Simulation summary

When KH4F5 in I-42m is calculated with PBE, the conventional cell volume is 287.2 Å³, the number of formula units Z is 2 and the volume per atom is 14.36 Å³.